Simulation summary

Q: What does r2SCAN+rVV10 give for Fm-3m Pb(100)/Cmce BaB2Se6(001) (remark: this method failed a lab check: work of separation)?
A: The separation work is 0.345 J m-2.